Simulation summary

compound, symmetry, method, depth of the n-type pinning level below E_C [eV]
bismuth indium sulfide (BiInS₃), Pnma, r²SCAN+rVV10 with HSE06 band edges, -0.08
C₁₄H₁₄BrNO₅, P2₁, r²SCAN+rVV10 with HSE06 band edges, 4.16